Calculated properties

* cubic IrRu (space group Pm3̄m): HSE12 (remark: another spin order may be lower) magnetic moment per formula unit 3.99 μB
* NaPdF3 (space group Pnma): HSE06 total spin moment 0.00 μB per formula unit
* HfTe3 (space group P21/m): rev-vdW-DF2 total magnetic moment 0.00 μB per formula unit
* rhombohedral MoCo (space group R3̄m): r²SCAN (remark: not the ground state) total magnetic moment 1.61 μB per formula unit